Calculated properties

Calculations on PbBi2O4 (space group Cmcm) with QSGW with the vertex yield a vertex-corrected QSGW band gap of 2.97 eV and a smallest direct gap in vertex-corrected quasiparticle self-consistent GW of 3.39 eV.